At the r2SCAN meta-GGA level, CaMn5As4 [No. 12] shows a hole effective mass in the heaviest direction of 4.26 m₀, a splitting between the top two valence bands at the VBM of 0.04 eV, a minimum CB to CB+1 separation ΔE_min around the CBM of 0.01 eV and a smallest energy separation to the next band among states near the valence band maximum of 0.00 eV.